DFT results

compound; space group; theory; calculated smallest direct gap [eV]
triclinic C10H8F2O2; P-1; r2SCAN+rVV10; 4.88
monoclinic NaLiCeSe3; P21/m; r2SCAN+rVV10; 0.94